[r²SCAN] cubic SnRaF6 [F-43m]: V/N = 19.0 Å3/atom